Simulation summary

compound & space group & method & result \\
\hline
14H-SiC & - & hybrid DFT (HSE06) & volume of the conventional unit cell 287.8 Å³; number of atoms in the cell 28; volume per atom 10.28 Å³ \\
BiI & #225 & r2SCAN+D3(BJ) & volume of the conventional unit cell (8 atoms) 295.7 Å³ \\
Y$_2$BiSb$_3$O$_8$Br$_2$ & #107 & DFT (PBEsol) & volume of the conventional unit cell 516.5 Å³; number of atoms in the cell 32; volume per atom 16.14 Å³ \\
TiMoRu$_3$Co$_3$ & #115 & DFT (PBEsol) & volume of the conventional unit cell (8 atoms) 99.75 Å³; volume per atom 12.47 Å³ \\
YTeF & #186 & SCAN+rVV10 & volume of the conventional unit cell 143.2 Å³; number of formula units Z 2; volume per atom 23.86 Å³ \\
In3AlB2N6 & Cm & SevenNet-l3i5 (machine-learned potential) & volume of the conventional unit cell 273.3 Å³; number of atoms in the cell 24 \\
PdSnSeS$_2$ & #12 & rev-vdW-DF2 & volume of the conventional unit cell (20 atoms) 496.6 Å³ \\
BeCd$_3$Te$_2$Se$_2$ & #35 & BEEF-vdW & volume of the conventional unit cell (16 atoms) 477.3 Å³ \\
LaCo5Si3 & Cmcm & DFT (r2SCAN) & volume of the conventional unit cell 501.1 Å³; number of formula units Z 4; volume per atom 13.92 Å³ \\
KNaO6At2 & R3 & DFT (PBEsol) & volume of the conventional unit cell (hexagonal axes) 468.5 Å³; number of formula units Z 3 \\
Ir2Ni4In2BC & I4/mmm & SOGGA11 & volume of the conventional unit cell 265.5 Å³; number of atoms in the cell 20; volume per atom 13.27 Å³ \\
Si$_3$C & #115 & DFT (PBEsol) & volume of the conventional unit cell 58.43 Å³; number of atoms in the cell 4 \\
Cd$_4$ZnO$_5$ & #160 & hybrid DFT (HSE06) & volume of the conventional unit cell (hexagonal axes) 462.3 Å³; number of formula units Z 3 \\
MgCr$_2$P$_4$O$_{14}$ & #2 & PBE+U & volume of the conventional unit cell (Z = 1) 246.8 Å³ \\
InGeSe$_3$ & #162 & r2SCAN+rVV10 & volume of the conventional unit cell 256.8 Å³; number of formula units Z 2 \\
γ-Ge$_3$N$_4$ & - & DFT (PBE) & volume of the conventional unit cell 584.8 Å³; number of atoms in the cell 56; volume per atom 10.44 Å³ \\